First-principles data

r2SCAN gives PbNpIrO6 (P-31c) an effective mass of holes in the a–b plane of 5.9 m_0 and a hole effective mass along c of 5.4 m_0.